r2SCAN, harmonic gives cubic Sc3ZnO (space group #221) an upper-to-lower edge frequency ratio of the lowest phonon band gap (r2SCAN, 1 if no gap) of 1.15, a r2SCAN-calculated energy of zero-point motion of 45.0 meV atom⁻¹ and a phonon entropy at 298 K calculated with r2SCAN of 131.5 J/(mol K).
r2SCAN, harmonic gives orthorhombic GaAsO4 (space group #33) an upper-to-lower edge frequency ratio of the lowest phonon band gap (r2SCAN, 1 if no gap) of 1.03, a r2SCAN-calculated energy of zero-point motion of 77.8 meV atom⁻¹ and a phonon entropy at 298 K calculated with r2SCAN of 122.4 J/(mol K).
r2SCAN, harmonic predicts that rock-salt TiN (space group Fm-3m) has an upper-to-lower edge frequency ratio of the lowest phonon band gap (r2SCAN, 1 if no gap) of 1.68, a r2SCAN-calculated energy of zero-point motion of 73.2 meV atom⁻¹ and a phonon entropy at 298 K calculated with r2SCAN of 30.4 J/(mol K). In experiments on TiN (Fm-3m), the standard entropy is 30.24 J/(mol K) (osbornite, 298 K).
r2SCAN+rVV10, harmonic gives NaIn3As2Se2 (space group P-4m2) an upper-to-lower edge frequency ratio of the lowest phonon band gap (r2SCAN, 1 if no gap) of 1, a r2SCAN-calculated energy of zero-point motion of 26.5 meV atom⁻¹ and a phonon entropy at 298 K calculated with r2SCAN of 314.4 J/(mol K).
r2SCAN, harmonic gives PdAl2 (space group Fm-3m) an upper-to-lower edge frequency ratio of the lowest phonon band gap (r2SCAN, 1 if no gap) of 1.19, a r2SCAN-calculated energy of zero-point motion of 38.5 meV atom⁻¹ and a phonon entropy at 298 K calculated with r2SCAN of 85.2 J/(mol K).
r2SCAN, harmonic gives hexagonal AlRhO3 (space group #194) an upper-to-lower edge frequency ratio of the lowest phonon band gap (r2SCAN, 1 if no gap) of 1, a r2SCAN-calculated energy of zero-point motion of 87.2 meV atom⁻¹ and a phonon entropy at 298 K calculated with r2SCAN of 61.0 J/(mol K).
r2SCAN, harmonic gives orthorhombic Ag2O3 (space group #43) an upper-to-lower edge frequency ratio of the lowest phonon band gap (r2SCAN, 1 if no gap) of 1.03, a r2SCAN-calculated energy of zero-point motion of 63.0 meV atom⁻¹ and a phonon entropy at 298 K calculated with r2SCAN of 104.5 J/(mol K).
r2SCAN, harmonic predicts that matlockite (PbClF) (space group #129) has an upper-to-lower edge frequency ratio of the lowest phonon band gap (r2SCAN, 1 if no gap) of 1, a r2SCAN-calculated energy of zero-point motion of 25.7 meV atom⁻¹ and a phonon entropy at 298 K calculated with r2SCAN of 119.4 J/(mol K). When it is measured, the standard entropy is 121.8 J/(mol K) (298 K).
r2SCAN+rVV10, harmonic gives orthorhombic ZrTaS4 (space group #26) an upper-to-lower edge frequency ratio of the lowest phonon band gap (r2SCAN, 1 if no gap) of 1.1, a r2SCAN-calculated energy of zero-point motion of 41.8 meV atom⁻¹ and a phonon entropy at 298 K calculated with r2SCAN of 168.0 J/(mol K).
r2SCAN, harmonic gives cubic SrZn12 (space group #226) an upper-to-lower edge frequency ratio of the lowest phonon band gap (r2SCAN, 1 if no gap) of 1, a r2SCAN-calculated energy of zero-point motion of 25.9 meV atom⁻¹ and a phonon entropy at 298 K calculated with r2SCAN of 481 J/(mol K).
r2SCAN+rVV10, harmonic gives triclinic Bi6Hf9Te16 (space group #2) (element: Bi) an upper-to-lower edge frequency ratio of the lowest phonon band gap (r2SCAN, 1 if no gap) of 1, a r2SCAN-calculated energy of zero-point motion of 19.4 meV atom⁻¹, a phonon entropy at 298 K calculated with r2SCAN of 1417 J/(mol K), an average vibrational frequency of Bi (r2SCAN) of 70 cm⁻¹ and a mean force constant of Bi (r2SCAN) of 78 N/m.
r2SCAN+rVV10, harmonic predicts that monoclinic GaAl2Te3 (space group #12) has an upper-to-lower edge frequency ratio of the lowest phonon band gap (r2SCAN, 1 if no gap) of 1.25, a r2SCAN-calculated energy of zero-point motion of 31.3 meV atom⁻¹ and a phonon entropy at 298 K calculated with r2SCAN of 222.6 J/(mol K).